Calculated properties

TaSi5Ge6 [C2] / DFT (PBEsol) / cell volume V: 528.4 Å³ / number of formula units Z: 2
NdCdPO [R-3m, #166] / r2SCAN meta-GGA / volume of the unit cell (hexagonal axes): 472.6 Å³ / number of formula units Z: 6 / volume per atom: 19.69 Å³
Na3Ba2CaP2Bi [Amm2, #38] / AM05 / unit-cell volume (18 atoms): 516.4 Å³
cubic BaTiO3 [Pm-3m, #221] / PET-OMAD-S+D3(BJ) (machine-learned potential) / unit cell volume: 61.48 Å³ / number of formula units Z: 1